Calculated properties

r2SCAN meta-GGA run on C1 Ge2 La2 Ni2 in C2/m, No. 12 finished: perceptual lightness L* = 75, a* coordinate in CIELAB color space = -2, yellowness (b*) = 7, C*_ab = 7
MACE-MPA-0 (machine-learned potential) run on As2 Ni2 Sr1 in I4/mmm, No. 139, -1.5% biaxial strain in the (100) plane finished: lowest zone-centre optic mode frequency (negative when imaginary) = -37.65 cm⁻¹
HSE06 hybrid DFT run on amorphous Si3N4, Sr on Si's site (remark: this method missed its lab check in oxides; a learned potential made the glass; only 2 of 6 sites gave a value) finished: standard deviation over sites of the vertical charge transition level above the VBM, charge -2 to -1 = 0.11 eV
HSEsol run on Cs1 F6 K1 Zr1 in P312, No. 149, -1.5% biaxial strain in the (10-10) plane finished: computed band gap E_g = 8.9 eV
r2SCAN meta-GGA run on Cd1 Cu1 Sc1 Te4 Tl2 in R3m, No. 160, temperature: 300 finished: maximum directional lattice thermal conductivity at room temperature from the Boltzmann transport equation with r2SCAN = 0.85 W m-1 K-1, isotropic average of the lattice thermal conductivity tensor at room temperature without isotopic disorder (phonon Boltzmann equation, r2SCAN meta-GGA) = 0.66 W m-1 K-1, 4ph scattering rate Γ_4ph normalised by the total rate for heat-carrying modes at room temperature (BTE with r2SCAN force constants) = 20.8 %, thermal-conductivity-weighted median phonon mean free path at room temperature from r2SCAN BTE calculations = 3.9 nm, r2SCAN phonon thermal conductivity in the a direction at room temperature from Boltzmann transport theory = 0.85 W m-1 K-1, lattice thermal cond. κ_latt ∥ b (T = 300 K, r2SCAN, Boltzmann eq.) = 0.85 W m-1 K-1
PET-MAD-S 1.6 (machine-learned potential) run on Ba1 F6 Fr2 Sr1 in Fm-3m, No. 225, +2% biaxial strain in the (111) plane, other dimensions held finished: lowest zone-centre optic mode frequency (negative when imaginary) = -34.31 cm⁻¹
r2SCAN meta-GGA run on Fe6 Ge6 Ti1 in P6/mmm, No. 191 finished: one-dimensional rms displacement of Ti atoms at 298 K = 0.077 Å, one-dimensional rms displacement of Fe atoms at 298 K = 0.063 Å, one-dimensional rms displacement of Ge atoms at 298 K = 0.073 Å
r2SCAN meta-GGA run on cubic perovskite CsYbF3 finished: bulk modulus = 55 GPa
r2SCAN meta-GGA run on Ce3 Si2 in P4/mbm, No. 127 finished: EFG tensor eigenvalue V_zz for Si = 2.28 ×10²¹ V/m², asymmetry parameter η of the Si EFG tensor = 0.28
r2SCAN+U run on Ni1 O13 Te6 in R-3, No. 148 finished: antiferromagnetic transition temperature = 8.0 K, magnetic transition temperature (MFA) = 13 K, Curie-Weiss temperature θ_CW = -13 K, magnon bandwidth W = 3.3 meV, largest spin-wave velocity = 2.1 km s⁻¹, lowest magnon propagation speed = 1.0 km s⁻¹
r2SCAN shifted to the HSE06 gap run on Li4 Pu3 S8 Sb1 in R-3m, No. 166 finished: n_∞ = 2.54, ε_∞ = 6.45, n(589 nm) = 2.78, static electronic birefringence = 0.250, birefringence Δn at 589 nm = 0.370, energy at which direct absorption first reaches 1 per micrometre = 2.39 eV
r2SCAN+U and HSE06 run on Ca1 Mn2 O6 Sn1 in R3, No. 146 finished: elastic stiffness C11 = 287 GPa, elastic stiffness C12 = 138 GPa, elastic stiffness C13 = 88.3 GPa, elastic stiffness C33 = 184 GPa, elastic stiffness C44 = 61.0 GPa, elastic stiffness C14 = 7.9 GPa
r2SCAN meta-GGA run on Ac1 Cu1 O6 Pu1 in C2, No. 5 finished: energy above the ground-state hull = 58 meV atom⁻¹, crystal binding energy relative to isolated atoms = 5.48 eV per atom, D_calc = 7.77 g/cm3, formation energy with SOC = -2.473 eV per atom
DFT-LDA run on CaCu4As2 in R-3m, +4.5% shear strain between [0001] and [1-100] finished: DOS near E_F (about ±0.2 eV) = 0.207 states/eV per atom, ΔE vs. the undeformed cell = 2.701 meV atom⁻¹, shear stress component = 1.239 GPa
r2SCAN meta-GGA run on Bi1 Hf1 P1 Zr1 in P-6m2, No. 187 finished: D(E_F) = 0.25 per eV per atom
r2SCAN meta-GGA run on Nb2 Zn1 Zr2 in I4/mmm, No. 139 finished: D_calc = 7.49 g/cm3, energy relative to the most stable decomposition products = 9 meV atom⁻¹, crystal binding energy relative to isolated atoms = 5.25 eV per atom, DOS at the Fermi level = 1.11 per eV per atom